First-principles data

crystal	symmetry	theory	result
Ag4Al7	C2/m	r2SCAN	volume of the unit cell (22 atoms) 359.2 Å³; volume per atom 16.33 Å³
ThCs2I6	#164	r²SCAN+rVV10	volume of the unit cell (9 atoms) 419.9 Å³